First-principles data

- Yb2Pd3AuSi4 [P-4m2]: r²SCAN reflection dip wavelength λ_dip 400 nm, reflectance at the dip 32 %
- GaIn₄Ca₅ [#123]: r²SCAN reflection dip wavelength λ_dip 500 nm, reflectance at the dip 48 %
- Zn₂LaLiGe₂ [#164]: r²SCAN reflection dip wavelength λ_dip 560 nm, reflectance at the dip 49 %
- Pd2ZnIn [Fm-3m]: r²SCAN reflection dip wavelength λ_dip 410 nm, reflectance at the dip 30 %
- HfZrSbP [P63mc]: r²SCAN reflection dip wavelength λ_dip 450 nm, reflectance at the dip 42 %
- AlYGe [#63]: r²SCAN reflection dip wavelength λ_dip 540 nm, reflectance at the dip 51 %
- NiAs-type CrTe: r²SCAN reflection dip wavelength λ_dip 560 nm, reflectance at the dip 19 %
- CuGe₂Te₄ [#111]: r2SCAN+rVV10 reflection dip wavelength λ_dip 490 nm, reflectance at the dip 31 %
- Pt₂Pd₃Y [#166]: r²SCAN reflection dip wavelength λ_dip 470 nm, reflectance at the dip 39 %
- Heusler AlZrCu₂ [#225]: r²SCAN reflection dip wavelength λ_dip 450 nm, reflectance at the dip 36 %
- Zn₂Cu [#12]: r²SCAN reflection dip wavelength λ_dip 570 nm, reflectance at the dip 44 %
- BaIr2Ge2 [I4/mmm]: r²SCAN reflection dip wavelength λ_dip 400 nm, reflectance at the dip 36 %